Calculations on electron transport in cesium octahydridotriborate (space group Cmcm, no. 63) with HSE06 with spin–orbit coupling yield a (S²σ/τ)_max at T = 300 K of 20 ×10¹⁰ W/(m K² s), a (S²σ/τ)_max at T = 600 K of 39 ×10¹⁰ W/(m K² s) and a (S²σ/τ)_max at T = 900 K of 48 ×10¹⁰ W/(m K² s). With HSE06 with spin–orbit coupling, we obtain for positive charge carriers (holes) in tetragonal potassium chlorostannate (space group P4/mnc, no. 128) a (S²σ/τ)_max at T = 300 K of 15 ×10¹⁰ W/(m K² s), a (S²σ/τ)_max at T = 600 K of 24 ×10¹⁰ W/(m K² s) and a (S²σ/τ)_max at T = 900 K of 27 ×10¹⁰ W/(m K² s). With r²SCAN with spin–orbit coupling, we obtain for electron transport in ZnInGeAs₃ (space group Cm, no. 8) (remark: The undoped crystal's own electrons and holes change the coefficient by 10 μV/K or more up to 10¹⁸ per cm³ at 300 K, up to 10¹⁹ at 600 K and up to 10²⁰ at 900 K, and the second set's often at heavier doping and lower temperature too. Those values hang on the gap, and on giving electrons and holes the same relaxation time. r2SCAN usually makes a gap too narrow. HSE06 gives these bands a gap of 0.25 eV) a peak thermoelectric power factor per relaxation time at 300 K for a thermopower magnitude of 100 μV/K or more of 4.3 ×10¹⁰ W/(m K² s) and a peak thermoelectric power factor per relaxation time at 600 K for a thermopower magnitude of 100 μV/K or more of 19 ×10¹⁰ W/(m K² s). With r²SCAN with spin–orbit coupling, we obtain for positive charge carriers (holes) in strontium tin oxide (space group R-3c, no. 167) a (S²σ/τ)_max at T = 300 K of 23 ×10¹⁰ W/(m K² s), a (S²σ/τ)_max at T = 600 K of 47 ×10¹⁰ W/(m K² s) and a (S²σ/τ)_max at T = 900 K of 56 ×10¹⁰ W/(m K² s). With r²SCAN with spin–orbit coupling, we obtain for positive charge carriers (holes) in CaLaGaO₄ (space group Pnma, no. 62) (remark: The holes are so heavy that they may hop rather than move in bands, which the calculation assumes) a (S²σ/τ)_max at T = 300 K of 9.3 ×10¹⁰ W/(m K² s), a (S²σ/τ)_max at T = 600 K of 12 ×10¹⁰ W/(m K² s) and a (S²σ/τ)_max at T = 900 K of 12 ×10¹⁰ W/(m K² s). Calculations on electron transport in Hf₂TiS₆ (space group C2/m, no. 12) with r²SCAN with spin–orbit coupling (remark: The undoped crystal's own electrons and holes change the coefficient by 10 μV/K or more up to 10¹⁸ per cm³ at 600 K and up to 10¹⁹ at 900 K, and the second set's often at heavier doping and lower temperature too. Those values, of which some even have their sign reversed, hang on the gap, and on giving electrons and holes the same relaxation time. r2SCAN usually makes a gap too narrow. HSE06 gives these bands a gap of 1.28 eV) yield a (S²σ/τ)_max at T = 300 K of 18 ×10¹⁰ W/(m K² s), a (S²σ/τ)_max at T = 600 K of 39 ×10¹⁰ W/(m K² s) and a (S²σ/τ)_max at T = 900 K of 52 ×10¹⁰ W/(m K² s). Calculations on electron transport in ordered Mg₀.₅Zn₀.₅Se (space group R3m, no. 160) with r²SCAN with spin–orbit coupling yield a (S²σ/τ)_max at T = 300 K of 1.6 ×10¹⁰ W/(m K² s), a (S²σ/τ)_max at T = 600 K of 4.5 ×10¹⁰ W/(m K² s) and a (S²σ/τ)_max at T = 900 K of 8.1 ×10¹⁰ W/(m K² s). With HSE06 with spin–orbit coupling, we obtain for electron transport in CaAl₂Si₂ (space group P-3m1, no. 164) a (S²σ/τ)_max at T = 300 K of 11 ×10¹⁰ W/(m K² s), a (S²σ/τ)_max at T = 600 K of 34 ×10¹⁰ W/(m K² s) and a (S²σ/τ)_max at T = 900 K of 60 ×10¹⁰ W/(m K² s). Calculations on holes in TlScS2 (space group P63/mmc) with HSE06 with spin–orbit coupling yield a (S²σ/τ)_max at T = 300 K of 3.4 ×10¹⁰ W/(m K² s) and a (S²σ/τ)_max at T = 600 K of 8.8 ×10¹⁰ W/(m K² s). With HSE06 with spin–orbit coupling, we obtain for electron transport in SrLaAuS₃ (space group Cmcm, no. 63) a peak thermoelectric power factor per relaxation time at 300 K for a thermopower magnitude of 100 μV/K or more of 6.2 ×10¹⁰ W/(m K² s). With r²SCAN with spin–orbit coupling, we obtain for electrons in wurtzite InP (space group P63mc) a peak thermoelectric power factor per relaxation time at 300 K for a thermopower magnitude of 100 μV/K or more of 1.2 ×10¹⁰ W/(m K² s) and a peak thermoelectric power factor per relaxation time at 600 K for a thermopower magnitude of 100 μV/K or more of 3.3 ×10¹⁰ W/(m K² s). With r²SCAN with spin–orbit coupling, we obtain for positive charge carriers (holes) in ordered Ge₀.₄₃₇₅Si₀.₅₆₂₅ (space group P1, no. 1) (remark: The undoped crystal's own electrons and holes change the coefficient by 10 μV/K or more up to 10¹⁹ per cm³ at 900 K, and the second set's often at heavier doping and lower temperature too. Those values hang on the gap, and on giving electrons and holes the same relaxation time. r2SCAN usually makes a gap too narrow. HSE06 gives these bands a gap of 1.00 eV) a (S²σ/τ)_max at T = 300 K of 11 ×10¹⁰ W/(m K² s), a (S²σ/τ)_max at T = 600 K of 34 ×10¹⁰ W/(m K² s) and a (S²σ/τ)_max at T = 900 K of 59 ×10¹⁰ W/(m K² s). With r²SCAN with spin–orbit coupling, we obtain for electron transport in enargite-type copper selenophosphate (remark: The undoped crystal's own electrons and holes change the coefficient by 10 μV/K or more up to 10¹⁸ per cm³ at 600 K and up to 10¹⁹ at 900 K, and the second set's often at heavier doping and lower temperature too. Those values hang on the gap, and on giving electrons and holes the same relaxation time. r2SCAN usually makes a gap too narrow. HSE06 gives these bands a gap of 1.02 eV) a (S²σ/τ)_max at T = 300 K of 8.9 ×10¹⁰ W/(m K² s), a (S²σ/τ)_max at T = 600 K of 26 ×10¹⁰ W/(m K² s) and a (S²σ/τ)_max at T = 900 K of 39 ×10¹⁰ W/(m K² s). With r²SCAN with spin–orbit coupling, we obtain for positive charge carriers (holes) in BaGaSnH (space group P3m1, no. 156) (remark: The undoped crystal's own electrons and holes change the coefficient by 10 μV/K or more up to 10¹⁸ per cm³ at 600 K and up to 10¹⁹ at 900 K, and the second set's often at heavier doping and lower temperature too. Those values hang on the gap, and on giving electrons and holes the same relaxation time. r2SCAN usually makes a gap too narrow. HSE06 gives these bands a gap of 0.69 eV) a (S²σ/τ)_max at T = 300 K of 3.3 ×10¹⁰ W/(m K² s), a (S²σ/τ)_max at T = 600 K of 15 ×10¹⁰ W/(m K² s) and a (S²σ/τ)_max at T = 900 K of 35 ×10¹⁰ W/(m K² s). Calculations on positive charge carriers (holes) in ordered CuIn₀.₅Al₀.₅Se₂ (space group I-4, no. 82) with r²SCAN with spin–orbit coupling (remark: The undoped crystal's own electrons and holes change the coefficient by 10 μV/K or more up to 10¹⁸ per cm³ at 600 K and up to 10¹⁹ at 900 K, and the second set's often at heavier doping and lower temperature too. Those values, of which some even have their sign reversed, hang on the gap, and on giving electrons and holes the same relaxation time. r2SCAN usually makes a gap too narrow. HSE06 gives these bands a gap of 1.42 eV) yield a peak thermoelectric power factor per relaxation time at 300 K for a thermopower magnitude of 100 μV/K or more of 17 ×10¹⁰ W/(m K² s). Calculations on electron transport in olivine lithium magnesium orthophosphate with HSE06 with spin–orbit coupling yield a (S²σ/τ)_max at T = 300 K of 3.0 ×10¹⁰ W/(m K² s), a (S²σ/τ)_max at T = 600 K of 8.2 ×10¹⁰ W/(m K² s) and a (S²σ/τ)_max at T = 900 K of 15 ×10¹⁰ W/(m K² s).